Computed values

r²SCAN predicts that a (100) slab of orthorhombic FeB4 (a half-occupied layer of B termination above B) has an outer atoms move out from slab middle (B) of -0.19 Å.

r2SCAN+rVV10 predicts that Nb2PtSe6 (C2/m) has a mean Bader basin volume (Pt) of 17.4 Å³, a mean Bader basin volume (Nb) of 13.7 Å³ and a mean Bader basin volume (Se) of 25.9 Å³.

r2SCAN+rVV10 predicts that tetragonal HfSiS (001) deposited on cubic BeSe (110) has a shortest distance across of 2.15 Å and an interface dipole of -0.215 eV.

HSE06+D3 gives BiSiTe3 (P-31m) a formation energy of -0.20 eV per atom.